DFT results

AuHf [P4/nmm] | r2SCAN | vibrational free energy at 50 K 19 meV/atom | vibrational free energy at 100 K 13 meV/atom | vibrational free energy at 200 K -14 meV/atom | vibrational free energy at 298 K -53 meV/atom | vibrational free energy at 600 K -216 meV/atom | vibrational free energy at 1000 K -493 meV/atom
ordered ZnSe0.8S0.2 [P3m1] | r2SCAN | vibrational free energy at 50 K 30 meV/atom | vibrational free energy at 100 K 25 meV/atom | vibrational free energy at 200 K 5 meV/atom | vibrational free energy at 298 K -26 meV/atom | vibrational free energy at 600 K -165 meV/atom | vibrational free energy at 1000 K -408 meV/atom
CdZn3Te4 [P-43m] | r²SCAN+rVV10 | vibrational free energy at 50 K 21 meV/atom | vibrational free energy at 100 K 14 meV/atom | vibrational free energy at 200 K -13 meV/atom | vibrational free energy at 298 K -52 meV/atom | vibrational free energy at 600 K -214 meV/atom | vibrational free energy at 1000 K -490 meV/atom
KPuO5C [P6_3/mmc] | r2SCAN | vibrational free energy at 50 K 83 meV/atom | vibrational free energy at 100 K 81 meV/atom | vibrational free energy at 200 K 68 meV/atom | vibrational free energy at 298 K 48 meV/atom | vibrational free energy at 600 K -46 meV/atom | vibrational free energy at 1000 K -223 meV/atom
RuSbO4 [I41md] | r2SCAN | vibrational free energy at 50 K 74 meV/atom | vibrational free energy at 100 K 73 meV/atom | vibrational free energy at 200 K 67 meV/atom | vibrational free energy at 298 K 53 meV/atom | vibrational free energy at 600 K -22 meV/atom | vibrational free energy at 1000 K -176 meV/atom
BiBO3 [P21/c] | r2SCAN | vibrational free energy at 50 K 87 meV/atom | vibrational free energy at 100 K 85 meV/atom | vibrational free energy at 200 K 74 meV/atom | vibrational free energy at 298 K 56 meV/atom | vibrational free energy at 600 K -32 meV/atom | vibrational free energy at 1000 K -199 meV/atom
ZnCd2O3 [Imm2] | r2SCAN | vibrational free energy at 50 K 50 meV/atom | vibrational free energy at 100 K 47 meV/atom | vibrational free energy at 200 K 31 meV/atom | vibrational free energy at 600 K -105 meV/atom | vibrational free energy at 1000 K -311 meV/atom
CoNi4 [R-3m] | r2SCAN | vibrational free energy at 50 K 38 meV/atom | vibrational free energy at 100 K 37 meV/atom | vibrational free energy at 200 K 23 meV/atom | vibrational free energy at 298 K 0.0 meV/atom | vibrational free energy at 600 K -113 meV/atom | vibrational free energy at 1000 K -323 meV/atom
Al8Mo3 [C2/m] | r2SCAN | vibrational free energy at 50 K 51 meV/atom | vibrational free energy at 100 K 50 meV/atom | vibrational free energy at 200 K 41 meV/atom | vibrational free energy at 298 K 23 meV/atom | vibrational free energy at 600 K -72 meV/atom | vibrational free energy at 1000 K -255 meV/atom
FeNaO2 [P4_12_12] | r²SCAN+U | vibrational free energy at 50 K 60 meV/atom | vibrational free energy at 100 K 58 meV/atom | vibrational free energy at 200 K 47 meV/atom | vibrational free energy at 298 K 28 meV/atom | vibrational free energy at 600 K -67 meV/atom | vibrational free energy at 1000 K -249 meV/atom
fcc Ca | r2SCAN | vibrational free energy at 50 K 20 meV/atom | vibrational free energy at 100 K 15 meV/atom | vibrational free energy at 200 K -11 meV/atom | vibrational free energy at 298 K -49 meV/atom | vibrational free energy at 600 K -208 meV/atom | vibrational free energy at 1000 K -480 meV/atom
InSeS [P21/c] | r²SCAN+rVV10 | vibrational free energy at 50 K 29 meV/atom | vibrational free energy at 100 K 24 meV/atom | vibrational free energy at 200 K 2 meV/atom | vibrational free energy at 298 K -30 meV/atom | vibrational free energy at 600 K -173 meV/atom | vibrational free energy at 1000 K -422 meV/atom
SnVO4 [Cmmm] | r²SCAN+U | vibrational free energy at 50 K 73 meV/atom | vibrational free energy at 100 K 72 meV/atom | vibrational free energy at 200 K 66 meV/atom | vibrational free energy at 298 K 52 meV/atom | vibrational free energy at 600 K -24 meV/atom | vibrational free energy at 1000 K -179 meV/atom
NiGe [P6_3/mmc] | r2SCAN | vibrational free energy at 50 K 33 meV/atom | vibrational free energy at 100 K 29 meV/atom | vibrational free energy at 200 K 12 meV/atom | vibrational free energy at 298 K -16 meV/atom | vibrational free energy at 600 K -145 meV/atom | vibrational free energy at 1000 K -375 meV/atom
Cu3SbSe4 [P-43m] | r2SCAN | vibrational free energy at 50 K 24 meV/atom | vibrational free energy at 100 K 18 meV/atom | vibrational free energy at 200 K -6 meV/atom | vibrational free energy at 298 K -42 meV/atom | vibrational free energy at 600 K -195 meV/atom | vibrational free energy at 1000 K -458 meV/atom
CuB2O4 [I-42d] | r2SCAN | vibrational free energy at 50 K 116 meV/atom | vibrational free energy at 100 K 116 meV/atom | vibrational free energy at 200 K 112 meV/atom | vibrational free energy at 298 K 104 meV/atom | vibrational free energy at 600 K 53 meV/atom | vibrational free energy at 1000 K -62 meV/atom
CrMn2Se6 [C2/m] | r²SCAN+rVV10 | vibrational free energy at 50 K 30 meV/atom | vibrational free energy at 100 K 26 meV/atom | vibrational free energy at 200 K 7 meV/atom | vibrational free energy at 298 K -23 meV/atom | vibrational free energy at 600 K -158 meV/atom | vibrational free energy at 1000 K -397 meV/atom
Ba5Ru2O10 [C2221] | r2SCAN | vibrational free energy at 50 K 50 meV/atom | vibrational free energy at 100 K 47 meV/atom | vibrational free energy at 200 K 32 meV/atom | vibrational free energy at 298 K 8 meV/atom | vibrational free energy at 600 K -105 meV/atom | vibrational free energy at 1000 K -311 meV/atom
orthorhombic CoTe2 | r2SCAN | vibrational free energy at 50 K 25 meV/atom | vibrational free energy at 100 K 21 meV/atom | vibrational free energy at 200 K -1 meV/atom | vibrational free energy at 298 K -34 meV/atom | vibrational free energy at 600 K -179 meV/atom | vibrational free energy at 1000 K -431 meV/atom
Sr4PbO5 [I4] | r2SCAN | vibrational free energy at 50 K 38 meV/atom | vibrational free energy at 100 K 35 meV/atom | vibrational free energy at 200 K 19 meV/atom | vibrational free energy at 298 K -8 meV/atom | vibrational free energy at 600 K -130 meV/atom | vibrational free energy at 1000 K -351 meV/atom
FrCmCl4 [P-1] | r²SCAN+rVV10 | vibrational free energy at 50 K 22 meV/atom | vibrational free energy at 100 K 14 meV/atom | vibrational free energy at 200 K -14 meV/atom | vibrational free energy at 298 K -53 meV/atom | vibrational free energy at 600 K -218 meV/atom | vibrational free energy at 1000 K -496 meV/atom
Ga [Cmce] | r2SCAN | vibrational free energy at 50 K 24 meV/atom | vibrational free energy at 100 K 18 meV/atom | vibrational free energy at 200 K -6 meV/atom | vibrational free energy at 298 K -42 meV/atom | vibrational free energy at 600 K -196 meV/atom | vibrational free energy at 1000 K -459 meV/atom
LuRbSe2 [R-3m] | r²SCAN+rVV10 | vibrational free energy at 50 K 20 meV/atom | vibrational free energy at 100 K 14 meV/atom | vibrational free energy at 200 K -12 meV/atom | vibrational free energy at 298 K -51 meV/atom | vibrational free energy at 600 K -212 meV/atom | vibrational free energy at 1000 K -486 meV/atom
In2Mg2SeS4 [P-3m1] | r²SCAN+rVV10 | vibrational free energy at 50 K 36 meV/atom | vibrational free energy at 100 K 33 meV/atom | vibrational free energy at 200 K 15 meV/atom | vibrational free energy at 298 K -12 meV/atom | vibrational free energy at 600 K -139 meV/atom | vibrational free energy at 1000 K -365 meV/atom